Calculated properties

Within Stillinger-Weber (force field), CdZn<sub>3</sub>Se<sub>2</sub>Te<sub>2</sub> (Cmm2, orthorhombic) is found to have a cell volume V of 429.0 Å³ and a number of atoms in the cell of 16.
InGaAlPTe<sub>3</sub> (Cm, monoclinic) was studied in DFT (LDA), where its unit cell volume equals 394.8 Å³ and its number of formula units Z equals 2.
LaEuO<sub>3</sub> (P3m1, trigonal) was studied in DFT-PBEsol, where its cell volume equals 75.12 Å³, its number of atoms in the cell equals 5 and its volume per atom equals 15.02 Å³.
Within DFT-r2SCAN, Cs6NbF12 (R-3) is found to have a cell volume V (hexagonal axes) of 1636 Å³ and a number of formula units Z of 3.